Computed values

When MgTiBr6 in R-3 is calculated with HSE06, the elastic Debye temperature is 220.0 K.